DFT results

orthorhombic Nb14TiHf (#65) by r²SCAN => mean Bader basin volume (Hf) 16.9 Å³, mean Bader basin volume (Ti) 12.5 Å³, mean Bader basin volume (Nb) 18.7 Å³
orthorhombic AlAuSm (#62) by r²SCAN => elastic constant (C44) 64.6 GPa, elastic constant (C55) 37.8 GPa, elastic constant (C66) 42.4 GPa
pentahydrite (MgSO4·5H2O) by r²SCAN+rVV10 => elastic constant (C24) -3.2 GPa, elastic constant (C25) 3.2 GPa, elastic constant (C26) -12.9 GPa, elastic constant (C34) 6.4 GPa, elastic constant (C35) 3.7 GPa, elastic constant (C36) -4.1 GPa
Ca2Bi2O2S3 (C2/m), electrons by HSE06 + spin-orbit coupling => Seebeck coefficient at 300 K (doping 1e+18 per cm³) -613 μV/K, Seebeck coefficient at 300 K (doping 1e+19 per cm³) -415 μV/K, Seebeck coefficient at 300 K (doping 1e+20 per cm³) -218 μV/K, Seebeck coefficient at 300 K (doping 1e+21 per cm³) -37 μV/K
monoclinic Se (selenium) (#9) by r²SCAN+rVV10 => calculated band gap 0.91 eV; vs experimental value: Se (P3121): band gap 1.8 eV (0 K)
triclinic K4V2O19S4 (#2) by r²SCAN => formation energy -1.98 eV/atom
orthorhombic MgP6N12H4 (#64) by r²SCAN => elastic constant (C11) 251 GPa, elastic constant (C12) 79.5 GPa, elastic constant (C13) 33.0 GPa, elastic constant (C22) 298 GPa, elastic constant (C23) 26.8 GPa, elastic constant (C33) 209 GPa
RbLi2CuSe2 (I4/mmm) by r²SCAN+rVV10 shifted to the HSE06 gap => refractive index at 589 nm (across c) 2.04, refractive index at 589 nm (along c) 2.28
Si-terminated W5Si3-structured Mo5Si3(110)/Cu(001) interface by r²SCAN+rVV10 => work of separation 3.19 J/m², work of adhesion (at most twice the metal's surface energy) 3.19 J/m², contact angle 54 degrees, spacing 1.38 Å
monoclinic HgHo2O4 (#12) by r²SCAN (remark: 4f levels left out) => energy above hull 0.0 meV/atom, density 9.71 g/cm³, formation energy with spin-orbit coupling -2.941 eV/atom
orthorhombic Zn6Au6Sc (#71) by r²SCAN => formation energy -0.35 eV/atom
R-3m Pt3Te4(0001) on Pm-3m CoGa(111) by r²SCAN+rVV10 => work of separation 2.31 J/m², shortest distance across 2.65 Å, contact potential 0.258 eV
tetragonal Mn5V4Zr (#123) by r²SCAN => unscreened plasma energy of free electrons 3.93 eV, least unscreened plasma energy over polarisations 1.58 eV, lowest plasmon 15.47 eV, sunlight absorbed by an opaque piece 45 %, daylight through a 10 nm film 25 %, width of hyperbolic range 0.00 eV
BaRhB (P4/nmm) by r²SCAN+rVV10 => layer spacing in the crystal 9.63 Å, shortest contact between layers 4.98 Å
hexagonal V5Ge3B (#193) by r²SCAN (remark: metallic, and in good metals electrons carry most of the heat) => bulk over shear modulus 1.07, longitudinal sound speed 6.62 km/s, transverse sound speed 4.27 km/s, mean sound speed 4.68 km/s, Debye temperature 597 K, minimum lattice thermal conductivity 1.5 W/(m K)
Na2PbSiSe4 (I-42m) by HSE06 => density 4.544 g/cm³, mean distance to the nearest neighbour 2.525 Å, lattice constant a 7.630 Å, lattice constant c 7.496 Å, mean distance from the Pb site to its 18 nearest neighbours 3.825 Å
monoclinic SiP2O7 (silicon pyrophosphate) (#14) by r²SCAN => electron mass (at 18° from c) 0.44 m_e, electron mass (along b) 0.53 m_e, electron mass (at 18° from the normal to the bc plane) 0.57 m_e
Ag3Zn3In (P63/m) by r²SCAN => resistivity times mean free path along worst axis 12.1 ×10⁻¹⁶ Ω m²
CaPtN (P42/mmc), +4.5% biaxial strain in the (110) plane by HSE06 => lowest optical phonon at the zone centre (negative if imaginary) 47.67 cm⁻¹
monoclinic CuLa2Si2 (010) (#12), 4.2 Å film by r²SCAN => surface energy 1.19 J/m2
cubic Cd3HgS4 (#215) by r²SCAN + spin-orbit coupling (remark: The undoped crystal's own electrons and holes change the coefficient by 10 μV/K or more up to 10¹⁸ per cm³ at 900 K, and the second set's often at heavier doping and lower temperature too. Those values hang on the gap, and on giving electrons and holes the same relaxation time. r2SCAN usually makes a gap too narrow. HSE06 gives these bands a gap of 1.65 eV) => undoped Seebeck coefficient with scattering by density of states (600 K) -866 μV/K, undoped Seebeck coefficient with scattering by density of states (900 K) -564 μV/K
rhombohedral ZnFe4V3 (#166) by r²SCAN => Curie temperature 1330 K, mean field temperature 1880 K, Curie Weiss temperature -2900 K, magnon bandwidth 859 meV
MgYAg6 (C2/m), neutral Ag vacancy (next to 8 Ag, 1 Mg and 3 Y), 32-atom cell, from the pure elements by PBEsol => formation energy 0.88 eV
Y2Mg3Al2 (Cmmm) by r²SCAN => nearest neighbours (Al–Al) 2.64 Å, nearest neighbours (Mg–Al) 3.03 Å, nearest neighbours (Y–Al) 3.06 Å, nearest neighbours (Mg–Mg) 3.23 Å